When Ca<sub>2</sub>FePtO<sub>6</sub> (10-1) (P2<sub>1</sub>/c, No. 14) (terminated by 2 O over O) is calculated with r2SCAN meta-GGA, the magnetization integrated within the sphere around each topmost Fe atom is 2.81 μ_B.